1. TiW(110) [bcc (110)] covered by Pt(110), coincidence cell 3: r2SCAN+rVV10 work of separation 5.70 J/m², shortest distance across 2.46 Å, contact potential 0.848 eV
2. Pb$_2$TeO$_5$ [C2/c]: r2SCAN meta-GGA mean longitudinal polar phonon 48 meV